DFT results

According to SevenNet-0 (machine-learned potential), monoclinic MgCd$_{4}$HgS$_{6}$ [Cm, no. 8] has a conventional cell volume (Z = 2) of 621.2 Å³.